A substitutionally disordered alloy of ScNbxTa1−xO4 (x = 0.1) (space group No. 13) was studied in HSE06, where its calculated band-gap energy (incl. SOC) equals 5.52 eV.

Within r2SCAN, hexagonal intermetallic Sr2Au7Zn12 (space group No. 174) is found to have a calculated band-gap energy (incl. SOC) of 0.00 eV.

rhombohedral Hf4C2Te (space group No. 166) was studied in r2SCAN, where its calculated band-gap energy (incl. SOC) equals 0.00 eV.

orthorhombic intermetallic SrScBi3 (space group No. 57) was studied in r2SCAN+rVV10, where its calculated band-gap energy (incl. SOC) equals 0.00 eV.